Ti3Ag2In3 (No. 71) / r2SCAN / N(EF): 0.44 per eV per atom
Ag8Zn2Ga (No. 12) / r2SCAN / N(EF): 0.26 per eV per atom
YCo2Rh2B4 (P42mc) / r2SCAN / N(EF): 0.29 per eV per atom
Tb6Ni2Ga (No. 71) / r2SCAN / N(EF): 0.83 per eV per atom
Mn3RhTe8 (R-3m) / r2SCAN+rVV10 / N(EF): 0.38 per eV per atom
La3Rh2Cu4 (C2/m) / r2SCAN / N(EF): 0.46 per eV per atom
Ba7Sn3O2 (No. 65) / r2SCAN / N(EF): 0.21 per eV per atom
Ti2PtAu (P4/mmm) / r2SCAN / N(EF): 0.72 per eV per atom
K4Pa3USe8 (No. 166) / r2SCAN+rVV10 / N(EF): 0.37 per eV per atom
Pt5Ag4 (No. 139) / r2SCAN / N(EF): 0.44 per eV per atom
Ni5GeSb (No. 123) / r2SCAN / N(EF): 0.55 per eV per atom
Ba2AgAu4Ga3 (No. 115) / r2SCAN / N(EF): 0.48 per eV per atom
LiPu2Cl8 (No. 12) / r2SCAN+rVV10 / N(EF): 0.51 per eV per atom
Hf2Cr3Al (No. 166) / r2SCAN / N(EF): 0.80 per eV per atom
TaMoIr2 (No. 139) / r2SCAN / N(EF): 0.69 per eV per atom
Y2Co12P7 (P-6) / r2SCAN / N(EF): 0.33 per eV per atom
ScV2Pd9 (No. 123) / r2SCAN / N(EF): 0.52 per eV per atom
SrMgIn6 (No. 38) / r2SCAN / N(EF): 0.48 per eV per atom
HfNbB4 (No. 71) / r2SCAN / N(EF): 0.23 per eV per atom
Ti7Zn3 (No. 12) / r2SCAN / N(EF): 0.70 per eV per atom
GaAl7 (Fm-3m) / r2SCAN / N(EF): 0.41 per eV per atom
PdCu3Au3 (No. 148) / r2SCAN / N(EF): 0.29 per eV per atom
BaPdGa (No. 12) / r2SCAN / N(EF): 0.52 per eV per atom
TmCoSi (No. 62) / r2SCAN / N(EF): 0.63 per eV per atom